{"formula": "Pt6In2B", "sg": "Fm-3m", "xc": "DFT (r2SCAN)", "electrons per atom (filled shells, B 2p)": 2.5, "band centre from the Fermi level (filled shells, B 2p) [eV]": -6.50}
{"formula": "amorphous 22.7Ta₂O₅-42.9SiO₂-34.4ZrO₂ (mol%)", "xc": "r²SCAN+rVV10", "remark": "a learned potential made the glass", "density [g/cm³]": 4.998, "Young's modulus [GPa]": 77.245, "mean coordination of the cations": 5.057, "mean bond length [Å]": 1.903, "formation energy [eV/atom]": -3.134}
{"formula": "orthorhombic Y₃Ag₂In₉", "sg": "Immm", "xc": "DFT (r2SCAN)", "unscreened plasma energy of free electrons [eV]": 3.74, "least unscreened plasma energy over polarisations [eV]": 2.95, "lowest plasmon [eV]": 11.75, "plasmonic quality −ε1/ε2 at 633 nm": 0.21, "sunlight absorbed by an opaque piece [%]": 36, "daylight through a 10 nm film [%]": 17}
{"formula": "monoclinic Sc₄Hf₄Zr", "sg": "C2/m", "xc": "DFT (r2SCAN)", "mean Bader charge (Sc) [e]": 0.96, "mean Bader charge (Hf) [e]": -1.05, "mean Bader charge (Zr) [e]": 0.38}
{"formula": "scheelite-type silver pertechnetate", "sg": "I4₁/a", "xc": "DFT (r2SCAN)", "electron Frohlich coupling": 2.25, "electron polaron binding [meV]": 67, "electron polaron mass [m_e]": 1.9, "hole Frohlich coupling": 3.36, "hole polaron binding [meV]": 104, "hole polaron mass [m_e]": 6.7}
{"formula": "KCr4O8", "sg": "I4/m", "xc": "r²SCAN+U", "bulk modulus [GPa]": 156}
{"formula": "MgIr2Si2", "sg": "I4/mmm", "xc": "DFT (r2SCAN)", "unscreened plasma energy of free electrons [eV]": 5.76, "least unscreened plasma energy over polarisations [eV]": 3.47, "lowest plasmon [eV]": 20.00, "sunlight absorbed by an opaque piece [%]": 39, "daylight through a 10 nm film [%]": 22, "width of hyperbolic range [eV]": 0.00}
{"formula": "monoclinic Sr₅YTe₆", "sg": "C2/m", "xc": "r²SCAN+rVV10", "remark": "metallic, and in good metals electrons carry most of the heat", "bulk over shear modulus": 1.61, "longitudinal sound speed [km/s]": 3.84, "transverse sound speed [km/s]": 2.24, "mean sound speed [km/s]": 2.48, "Debye temperature [K]": 226, "minimum lattice thermal conductivity [W/(m K)]": 0.43}